DFT results

Mg3B7O13F boracite was studied in r²SCAN, where its density-of-states mass of conduction electrons equals 0.74 m₀, its effective density of states in the conduction band at room temperature equals 1.6e+19 cm^-3, its gap to the next-higher conduction band equals 0.88 eV, its m_h equals 4.8 m₀, its density of states effective mass of holes equals 7.6 m₀ and its effective valence band density of states (300 K) equals 5.3e+20 cm^-3.
rhombohedral Li4AlRh3O8 (No. 166) was studied in r²SCAN, where its density-of-states mass of conduction electrons equals 2.7 m₀, its effective density of states in the conduction band at room temperature equals 1.1e+20 cm^-3, its gap to the next-higher conduction band equals 0.22 eV, its m_h equals 3.2 m₀, its density of states effective mass of holes equals 6.8 m₀ and its effective valence band density of states (300 K) equals 4.4e+20 cm^-3.
monoclinic Fr5RbF6 (No. 12) was studied in r²SCAN, where its density-of-states mass of conduction electrons equals 0.35 m₀, its effective density of states in the conduction band at room temperature equals 5.3e+18 cm^-3, its gap to the next-higher conduction band equals 1.56 eV, its m_h equals 2.5 m₀, its density of states effective mass of holes equals 7.6 m₀ and its effective valence band density of states (300 K) equals 5.3e+20 cm^-3.
trigonal K3YU2O9 (No. 164) was studied in r²SCAN, where its density-of-states mass of conduction electrons equals 24 m₀, its effective density of states in the conduction band at room temperature equals 2.9e+21 cm^-3, its gap to the next-higher conduction band equals 0.00 eV, its m_h equals 2.3 m₀, its density of states effective mass of holes equals 4.3 m₀ and its effective valence band density of states (300 K) equals 2.2e+20 cm^-3.
Within r²SCAN, monoclinic Na2Pr4O2Cl9 (No. 11) is found to have a density-of-states mass of conduction electrons of 7.1 m₀, an effective density of states in the conduction band at room temperature of 4.7e+20 cm^-3, an energy distance to the next-lowest conduction band with the same spin orientation of 0.00 eV, an opposite-spin CB edge relative to the overall CB minimum of 0.01 eV, a m_h of 7.2 m₀ and a density of states effective mass of holes of 5.4 m₀.
rhombohedral Rb4NpPu3S8 (No. 166) was studied in r²SCAN+rVV10, where its density-of-states mass of conduction electrons equals 14 m₀, its effective density of states in the conduction band at room temperature equals 1.4e+21 cm^-3, its energy distance to the next-lowest conduction band with the same spin orientation equals 0.00 eV, its opposite-spin CB edge relative to the overall CB minimum equals 0.81 eV, its m_h equals 1.9 m₀ and its density of states effective mass of holes equals 1.4 m₀.
Within r²SCAN+rVV10, trigonal FrRb2At3 (No. 164) is found to have a density-of-states mass of conduction electrons of 0.28 m₀, an effective density of states in the conduction band at room temperature of 3.7e+18 cm^-3, a gap to the next-higher conduction band of 1.32 eV, a m_h of 2.5 m₀, a density of states effective mass of holes of 3.6 m₀ and an effective valence band density of states (300 K) of 1.7e+20 cm^-3.
Within r²SCAN, trigonal Cs2Ge4O7 (No. 164) is found to have a density-of-states mass of conduction electrons of 1.4 m₀, an effective density of states in the conduction band at room temperature of 4e+19 cm^-3, a gap to the next-higher conduction band of 0.37 eV, a m_h of 5.7 m₀, a density of states effective mass of holes of 17 m₀ and an effective valence band density of states (300 K) of 1.8e+21 cm^-3.
Within r²SCAN, rhombohedral Sr3SmRhO6 (No. 167) is found to have a density-of-states mass of conduction electrons of 12 m₀, an effective density of states in the conduction band at room temperature of 1e+21 cm^-3, a gap to the next-higher conduction band of 0.00 eV, a m_h of 4.3 m₀, a density of states effective mass of holes of 8.0 m₀ and an effective valence band density of states (300 K) of 5.7e+20 cm^-3.
triclinic C19H15N2P (No. 2) was studied in r²SCAN+rVV10, where its density-of-states mass of conduction electrons equals 4.1 m₀, its effective density of states in the conduction band at room temperature equals 2.1e+20 cm^-3, its gap to the next-higher conduction band equals 0.14 eV, its m_h equals 11 m₀, its density of states effective mass of holes equals 9.9 m₀ and its effective valence band density of states (300 K) equals 7.8e+20 cm^-3.
monoclinic TbScGe2O7 (No. 5) was studied in r²SCAN, where its density-of-states mass of conduction electrons equals 0.48 m₀, its effective density of states in the conduction band at room temperature equals 8.3e+18 cm^-3, its gap to the next-higher conduction band equals 0.88 eV, its m_h equals 2.5 m₀, its density of states effective mass of holes equals 4.1 m₀ and its effective valence band density of states (300 K) equals 2.1e+20 cm^-3.
tetragonal MgAl2Se4 (No. 111) was studied in r²SCAN+rVV10, where its density-of-states mass of conduction electrons equals 0.26 m₀, its effective density of states in the conduction band at room temperature equals 3.3e+18 cm^-3, its gap to the next-higher conduction band equals 0.14 eV, its m_h equals 1.3 m₀, its density of states effective mass of holes equals 5.2 m₀ and its effective valence band density of states (300 K) equals 3e+20 cm^-3.
TlPuH2Cl8 (P-1) was studied in r²SCAN+rVV10, where its density-of-states mass of conduction electrons equals 22 m₀, its effective density of states in the conduction band at room temperature equals 2.5e+21 cm^-3, its energy distance to the next-lowest conduction band with the same spin orientation equals 0.15 eV, its opposite-spin CB edge relative to the overall CB minimum equals 0.56 eV, its m_h equals 1.5 m₀ and its density of states effective mass of holes equals 1.9 m₀.
Within r²SCAN+rVV10, triclinic C16H14N6O (No. 2) is found to have a density-of-states mass of conduction electrons of 7.9 m₀, an effective density of states in the conduction band at room temperature of 5.6e+20 cm^-3, a gap to the next-higher conduction band of 0.01 eV, a m_h of 23 m₀, a density of states effective mass of holes of 12 m₀ and an effective valence band density of states (300 K) of 1.1e+21 cm^-3.
rhombohedral YAgTe2 (No. 166) was studied in r²SCAN+rVV10, where its density-of-states mass of conduction electrons equals 0.63 m₀, its effective density of states in the conduction band at room temperature equals 1.3e+19 cm^-3, its gap to the next-higher conduction band equals 0.96 eV, its m_h equals 0.46 m₀, its density of states effective mass of holes equals 0.73 m₀ and its effective valence band density of states (300 K) equals 1.6e+19 cm^-3.
Nd2TeS2 (P-3m1) was studied in r²SCAN+rVV10, where its density-of-states mass of conduction electrons equals 0.89 m₀, its effective density of states in the conduction band at room temperature equals 2.1e+19 cm^-3, its gap to the next-higher conduction band equals 1.28 eV, its m_h equals 0.57 m₀, its density of states effective mass of holes equals 0.53 m₀ and its effective valence band density of states (300 K) equals 9.6e+18 cm^-3.